DFT results

Within HSE06, AgGaSeTe (I212121, no. 24) (on the lattice of AgAlSeTe) is found to have a calculated smallest direct gap of 1.302 eV.

Within r2SCAN, Ti4FeSi (P4/mcc) is found to have a volume of 15.4 Å³ per atom.

Mg6GeO8 (Fm-3m, no. 225) (-4.5% biaxial strain in the (001) plane, other dimensions held) was studied in r2SCAN0, where its calculated smallest direct gap equals 7.985 eV.

N_Te in Ag2GaAlTe4 (I-4, no. 82) was studied in DD-RSH-CAM, where its transition level above valence band (0/-1) equals 0.05 eV and its transition level below conduction band (0/-1) equals 1.92 eV.